First-principles data

Rb3NdAc2O6 (C2/m, No. 12)
functional: r2SCAN
principal component of the electric field gradient at the actinium site: 46.2 ×10²¹ V/m²
asymmetry parameter η of the Ac EFG tensor: 0.01

KNa2AcI6 (R3, No. 146)
functional: r2SCAN+rVV10
principal component of the electric field gradient at the potassium site: 0.49 ×10²¹ V/m²
asymmetry parameter η of the K EFG tensor: 0.00
size of the K NMR quadrupolar coupling CQ: 0.710 MHz
highest ν_NQR(K): 0.355 MHz
principal component of the electric field gradient at the actinium site: 2.25 ×10²¹ V/m²
asymmetry parameter η of the Ac EFG tensor: 0.00

Y3FePd12 (P4/mmm, No. 123)
functional: r2SCAN
principal component of the electric field gradient at the iron site: -1.59 ×10²¹ V/m²
asymmetry parameter η of the Fe EFG tensor: 0.00

InGaHfCl6 (P312, No. 149)
functional: r2SCAN+rVV10
principal component of the electric field gradient at the indium site: 0.60 ×10²¹ V/m²
asymmetry parameter η of the In EFG tensor: 0.00
size of the In NMR quadrupolar coupling CQ: 11.3 MHz
highest ν_NQR(In): 1.88 MHz
principal component of the electric field gradient at the gallium site: 1.04 ×10²¹ V/m²
asymmetry parameter η of the Ga EFG tensor: 0.00

CaRh3SnSi (P-6m2, No. 187)
functional: r2SCAN
principal component of the electric field gradient at the calcium site: 1.17 ×10²¹ V/m²
asymmetry parameter η of the Ca EFG tensor: 0.00
size of the Ca NMR quadrupolar coupling CQ: 1.16 MHz
highest ν_NQR(Ca): 0.248 MHz
principal component of the electric field gradient at the rhodium site: 5.50 ×10²¹ V/m²
asymmetry parameter η of the Rh EFG tensor: 0.04

Y4Rh7As6 (Im-3m, No. 229)
functional: r2SCAN
principal component of the electric field gradient at the yttrium site: 12.1 ×10²¹ V/m²
asymmetry parameter η of the Y EFG tensor: 0.00
principal component of the electric field gradient at the arsenic site: 5.69 ×10²¹ V/m²
asymmetry parameter η of the As EFG tensor: 0.00
size of the As NMR quadrupolar coupling CQ: 42.8 MHz
highest ν_NQR(As): 21.4 MHz

YSc3Hf2N6 (C2/m, No. 12)
functional: r2SCAN
principal component of the electric field gradient at the yttrium site: -2.61 ×10²¹ V/m²
asymmetry parameter η of the Y EFG tensor: 0.32
principal component of the electric field gradient at the hafnium site: -3.31 ×10²¹ V/m²
asymmetry parameter η of the Hf EFG tensor: 0.32
size of the Hf NMR quadrupolar coupling CQ: 269 MHz
highest ν_NQR(Hf): 57.1 MHz

ordered Ba0.25Sr0.75Ag (Im-3m, No. 229)
functional: r2SCAN
principal component of the electric field gradient at the barium site: 0.00 ×10²¹ V/m²
principal component of the electric field gradient at the strontium site: 1.60 ×10²¹ V/m²
asymmetry parameter η of the Sr EFG tensor: 0.00
size of the Sr NMR quadrupolar coupling CQ: 11.8 MHz
highest ν_NQR(Sr): 1.97 MHz
principal component of the electric field gradient at the silver site: 3.50 ×10²¹ V/m²

Ca2Fe(BO3)2 (C2/m, No. 12)
functional: r2SCAN+U
principal component of the electric field gradient at the boron site: 2.68 ×10²¹ V/m²
asymmetry parameter η of the B EFG tensor: 0.13
size of the B NMR quadrupolar coupling CQ: 2.63 MHz
highest ν_NQR(B): 1.32 MHz

Ti2FeRh5B2 (P4/mbm, No. 127)
functional: r2SCAN
principal component of the electric field gradient at the boron site: -0.38 ×10²¹ V/m²
asymmetry parameter η of the B EFG tensor: 0.63
size of the B NMR quadrupolar coupling CQ: 0.371 MHz
highest ν_NQR(B): 0.198 MHz

Pd2SnO6 (C2/m, No. 12)
functional: r2SCAN+rVV10
principal component of the electric field gradient at the tin site: 16.0 ×10²¹ V/m²
asymmetry parameter η of the Sn EFG tensor: 0.06

La8CoCu2 (C2/m)
functional: r2SCAN
principal component of the electric field gradient at the cobalt site: -6.31 ×10²¹ V/m²
asymmetry parameter η of the Co EFG tensor: 0.52
size of the Co NMR quadrupolar coupling CQ: 64.1 MHz
highest ν_NQR(Co): 13.4 MHz
principal component of the electric field gradient at the copper site: -3.42 ×10²¹ V/m²
asymmetry parameter η of the Cu EFG tensor: 0.59

YMgFe (Cmcm, No. 63)
functional: r2SCAN
principal component of the electric field gradient at the iron site: 7.43 ×10²¹ V/m²
asymmetry parameter η of the Fe EFG tensor: 0.07

Cs2TlZrOF5 (I4mm, No. 107)
functional: r2SCAN
principal component of the electric field gradient at the cesium site: 3.80 ×10²¹ V/m²
asymmetry parameter η of the Cs EFG tensor: 0.51
size of the Cs NMR quadrupolar coupling CQ: 0.315 MHz
highest ν_NQR(Cs): 0.066 MHz
principal component of the electric field gradient at the thallium site: -22.0 ×10²¹ V/m²
asymmetry parameter η of the Tl EFG tensor: 0.00

Ba2Ca6Rh (Fm-3m, No. 225)
functional: r2SCAN
principal component of the electric field gradient at the barium site: 0.00 ×10²¹ V/m²
principal component of the electric field gradient at the calcium site: -2.00 ×10²¹ V/m²
asymmetry parameter η of the Ca EFG tensor: 0.00
size of the Ca NMR quadrupolar coupling CQ: 1.97 MHz
highest ν_NQR(Ca): 0.423 MHz
principal component of the electric field gradient at the rhodium site: 0.00 ×10²¹ V/m²

NiRuZnAl (Pmmm, No. 47)
functional: r2SCAN
principal component of the electric field gradient at the aluminum site: 1.89 ×10²¹ V/m²
asymmetry parameter η of the Al EFG tensor: 0.69
size of the Al NMR quadrupolar coupling CQ: 6.70 MHz
highest ν_NQR(Al): 1.87 MHz